crystal & space group & method & volume of the unit cell (Z = 1) [Å³] & volume per atom [Å³] \\
\hline
monoclinic Pr$_{3}$Ga$_{5}$O$_{12}$ & Pm & DFT-r2SCAN & 233.6 & 11.68 \\